First-principles data

antifluorite magnesium silicide by derived from HSE06, and from the study of doping limits (r2SCAN, against HSE06's band edges) => energy difference between the n-type and p-type doping limits 1.54 eV
MgZn₃Te₄ (space group P4̄3m, No. 215) by derived from HSE06, and from the study of doping limits (r2SCAN+rVV10, against HSE06's band edges) => energy difference between the n-type and p-type doping limits 2.27 eV